amorphous O-Hf-Si-N (18.2 at.% Hf, 18.2 at.% Si and 18.2 at.% N, balance O), Ni dopant on a Si site, site average; hybrid DFT (HSE06) (remark: this method failed its lab check in oxides; a learned potential made the glass); effective correlation energy U for charge state -2: 2.06 eV
Ca2Ge2Bi [Cmmm]; r2SCAN+rVV10; imaginary dielectric function ε2 (interband only) at 3 eV: 14; imaginary dielectric function ε2 (interband only) at 5 eV: 6.8